| Compound | Space group | Case | Method | Result |
|---|---|---|---|---|
| Al<sub>2</sub>CS | I-42d | - | r2SCAN | largest phonon frequency in the Brillouin zone 853 cm⁻¹; maximum longitudinal phonon frequency at the Gamma point 853 cm⁻¹; mean vibrational frequency 404 cm⁻¹; θ<sub>D</sub> (from mean phonon frequency) 774 K; widest phononic band gap 141 cm⁻¹; zero-point energy (ZPE) 75.1 meV/atom |
| NiNbO<sub>4</sub> | C2/m | - | HSE06 | calculated smallest valence-to-conduction band separation at the same k-point 1.85 eV |
| AuIrS<sub>2</sub> | R-3m | +1% uniaxial strain along [0001] | PBEsol | atomic volume 18.9 A^3/atom |
| In<sub>7</sub>S<sub>10</sub> | R32 | (11-20) facet, outermost layer S, subsurface 2 S, from the bulk band edges | r²SCAN+rVV10 | E<sub>vac</sub> − E<sub>VBM</sub> 6.40 eV |
| palladium diantimonide (100) on a NaInSe<sub>2</sub>(10-14) substrate | - | - | r²SCAN+rVV10 | minimum distance across the interface d<sub>min</sub> 2.70 Å; dipole potential step across the interface 0.446 eV |
| Ba2Pt6InGa | R-3m | - | r2SCAN | unscreened Drude plasma energy 2.37 eV; unscreened plasma energy (minimum over polarisation directions) 1.21 eV; lowest volume plasmon energy E<sub>p</sub> 10.16 eV; localized surface plasmon resonance quality factor −ε<sub>1</sub>/ε<sub>2</sub> at 633 nm 0.15; α<sub>s</sub> (opaque sample) 44 %; daylight transmittance of a 10 nm film 29 % |
| ScRuIn | I4mm | - | r2SCAN | E<sub>f</sub> -0.51 eV/atom |
| Sc<sub>2</sub>FeRh | P4/mmm | - | r2SCAN | logarithmic volume derivative of the magnetic moment 1.06; B 100 GPa |
| Ba<sub>2</sub>La<sub>2</sub>O<sub>5</sub> | Pnma | - | r2SCAN | E<sub>f</sub> -3.21 eV/atom |
| LaNiGeN | P4/nmm | - | optB88-vdW | D(E) averaged from about 0.2 eV below to about 0.2 eV above E<sub>F</sub> 0.505 states/eV per atom |
| Sc<sub>4</sub>ZrAg<sub>3</sub> | P4/mmm | - | PBEsol | D(E) averaged from about 0.4 eV below to about 0.4 eV above E<sub>F</sub> 1.091 states/eV per atom |
| half-Heusler MnPtSn | - | - | r²SCAN+rVV10 | crystal cohesive energy 4.89 eV/atom |